According to r2SCAN+U and HSE06, V3Si2O8 (Pc) has a static dielectric constant of 20.
At the DFT (LDA) level, Li5NBr2 (Immm) (at 12 GPa) shows a static dielectric constant of 7.
At the DFT (r2SCAN) level, double perovskite PtMgLa$_{2}$O$_{6}$ shows a static dielectric constant of 19.
According to DFT (r2SCAN), zinc-blende GaAs has a static dielectric constant of 14. As measured, GaAs (F-43m) has a static permittivity of 12.9 (zincblende).
According to DFT (r2SCAN), MoLa$_{6}$O$_{12}$ (R$\bar{3}$, rhombohedral) (+0.75% biaxial strain in the (10-10) plane) has a static dielectric constant of 33.
At the DFT (r2SCAN) level, Nb$_{2}$CaO$_{6}$ (Pbcn, orthorhombic) shows a static dielectric constant of 19. In the lab, it shows a static permittivity of 22.8 (298 K, component 11, at 5-500 kHz).
According to r2SCAN+U and HSE06, FeRbF$_{4}$ (Pbcm, orthorhombic) has a static dielectric constant of 8.
At the DFT-PBEsol level, Sr$_{5}$BaSSe$_{3}$Te$_{2}$ (Cm, monoclinic) shows a static dielectric constant of 13.